First-principles data

Pd₂PtGa (Fmmm, #69) by r2SCAN → bulk modulus 186 GPa
Ca₅Pt₂ (C2/c, #15), (001) surface, outermost layer half a plane of Ca, subsurface Ca and CaPt by r2SCAN → workfunction 2.8 eV
BaHfCuAs₃ (Cmcm, #63) by r2SCAN → unscreened plasma frequency 2.03 eV, root-mean-square Fermi velocity 4.56 ×10⁵ m/s, λ × ρ0 62.7 ×10⁻¹⁶ Ω m², min. plasma freq. 0.86 eV, max. plasma freq. 2.47 eV, resistivity scaling figure of merit ρλ for the best axis 39.3 ×10⁻¹⁶ Ω m²
TiSn(BO3)2 (R-3) by r2SCAN with the gap of HSE06, with independent particles → largest principal static electronic refractive index n(0) 2.21, E0 (Wemple-DiDomenico model) 6.3 eV
Cs₃Pb₄F₁₂ (Im3̄m, #229) by r2SCAN → ε2 at 0.5 eV excluding the intraband (Drude) term 0.08, ε2 at 0.75 eV excluding the intraband (Drude) term 0.07, ε2 at 1 eV excluding the intraband (Drude) term 0.04, ε2 at 1.25 eV excluding the intraband (Drude) term 0.03, ε2 at 1.5 eV excluding the intraband (Drude) term 0.02, ε2 at 2 eV excluding the intraband (Drude) term 0.00
Ag₂AsS₃ (Cm, #8) by r2SCAN → E_f -0.1 eV atom⁻¹
Sr₃Fe₂MoO₉ (P3̄m1, #164) by r2SCAN with spin–orbit coupling → magnetocrystalline anisotropy coefficient 0.031 MJ/m³
HfFePdAl (F4̄3m, #216) by r2SCAN → Hf 5d electron count per atom (filled states) 3.1, Hf 5d-band center vs. EF (occupied states) -2.70 eV, Fe 3d electron count per atom (filled states) 6.9, Fe 3d-band center vs. EF (occupied states) -1.49 eV, Pd 4d electron count per atom (filled states) 9.2, Pd 4d-band center vs. EF (occupied states) -4.26 eV
TaNiSi (P-62m), neutral Ni vacancy, 27-atom cell by PBEsol → N(E) within ~0.4 eV of EF 0.627 states/eV per atom
MoSe₂(0001)/MgTiO₃(0001) by r2SCAN+rVV10 → work of separation 0.42 J/m², shortest film–substrate distance 2.79 Å, interface dipole Δ -0.16 eV
MnCoTe (F-43m) by r2SCAN → lowest zone-center optical phonon frequency (negative if imaginary) 184.7 1/cm
SrAg2O4 (I41/a), at 600 K by r2SCAN → frequency below which phonons contribute 50% of κL 61 1/cm, frequency below which phonons contribute 90% of κL 122 1/cm
BaB₂Se₆ (Cmce, #64), Sb_Se, 16g (0.21, 0.19, 0.59) by r2SCAN with HSE06 band edges → (+1/0) CTL above the VBM 0.86 eV, (+1/0) CTL below the CBM 1.85 eV, (0/-1) CTL above the VBM 1.31 eV, (0/-1) CTL below the CBM 1.40 eV
LiAlGe (F4̄3m, #216), Mg_Li by r2SCAN with HSE06 band edges → (+1/0) CTL above the VBM 0.40 eV, (+1/0) CTL below the CBM 0.01 eV
Co₂Pt (Immm, #71) by r2SCAN → real part of the dielectric function at 633 nm -8.3, imaginary permittivity ε″ at 633 nm 23
C8H12Br2O4 (P21/c), F on O's site, site 4e at 0.45 0.14 0.26 by r2SCAN+rVV10 with HSE06 band edges → (+1/0) CTL above the VBM 2.31 eV, (+1/0) CTL below the CBM 3.37 eV, (0/-1) CTL above the VBM 3.68 eV, (0/-1) CTL below the CBM 2.01 eV
Mn3Rh3Pt2 (Cmmm) by r2SCAN → stiffness matrix element C11 284 GPa, stiffness matrix element C12 157 GPa, stiffness matrix element C13 156 GPa, stiffness matrix element C22 282 GPa, stiffness matrix element C23 140 GPa, stiffness matrix element C33 277 GPa
Fe₈Si (I4/mmm, #139), in the ferromagnetic phase by OFR2 → N(E) within ~0.4 eV of EF 1.157 states/eV per atom, degree of spin polarisation around EF 19.60 %, maximum local spin moment 1.530 μ_B
dimanganese trisulfate (Mn₂(SO₄)₃) (P1̄, #2) by r2SCAN+U+rVV10 → maximum on-site magnetic moment 3.39 μ_B, μ0M 0.00 T, E(lowest non-FM order) − E(FM) -2 meV per magnetic atom
CaRu₂C₂ (I4/mmm, #139), (100) surface, slab thickness = 5.7 Å by PBEsol → surface energy 1.7 J/m²
In2B3N5 (I-4m2) by r2SCAN (remark: doubtful) → harmonic average of the effective mass of holes over crystal directions 0.500 m_0
La2O2Te (I4/mmm), (105) surface by r2SCAN → surface energy 0.8 J/m²
BaCrSeO₆ (C2, #5), (101̄) surface, outermost layer O, subsurface BaCrSeO₃ by r2SCAN → sphere-integrated magnetisation of the outermost chromium atoms 0.76 μ_B
CuMgPtO₄ (Imma, #74) by r2SCAN+U → computed VBM–CBM gap 0.4 eV
FeH (Fm-3m), (211) surface by r2SCAN → surface energy 1.6 J/m²
NiHf₂N₂ (P3̄m1, #164) by r2SCAN → computed VBM–CBM gap 0.0 eV
chalcopyrite-type zinc tin diphosphide, O_P, in the growth limit that most favours this defect by r2SCAN with HSE06 band edges (remark: further charges may be stable) → energy of defect formation with the Fermi level at the gap centre 2.03 eV
Sr₂Pb₂CuFeO₆ (Pmc2₁, #26) by r2SCAN+U → E_f -1.9 eV atom⁻¹
Li₃Y(BO₃)₂ (P2₁/c, #14) by r2SCAN → max. phonon frequency 1429 1/cm, highest LO phonon frequency at Γ 1429 1/cm, phonon band centre 519 1/cm, first-moment Debye temperature 995 K, width of the widest forbidden frequency range between phonon bands 228 1/cm, zero-point energy (ZPE) 96.5 meV per atom
Ca₂MgFeO₆ (C2/m, #12) by HSE06 → maximum absolute local magnetic moment on Fe (atomic-sphere integration) 2.50 μ_B, maximum absolute local magnetic moment on O (atomic-sphere integration) 0.20 μ_B
TiGeTe₆ (C2/m, #12), electrons in the conduction band by r2SCAN with spin–orbit coupling (remark: The undoped crystal's own electrons and holes change the coefficient by 10 μV/K or more up to 10¹⁹ per cm³ at 600 K and up to 10²⁰ at 900 K, and the second set's often at heavier doping and lower temperature too. Those values hang on the gap, and on giving electrons and holes the same relaxation time. r2SCAN usually makes a gap too narrow. HSE06 gives these bands a gap of 0.48 eV) → highest power factor normalised by the relaxation time at room temperature 16 ×10¹⁰ W/(m K² s), highest power factor normalised by the relaxation time at 600 K 29 ×10¹⁰ W/(m K² s), highest power factor normalised by the relaxation time at 900 K 30 ×10¹⁰ W/(m K² s)
Co2SeS3 (R-3) by r2SCAN → atomic volume 15 Å³/atom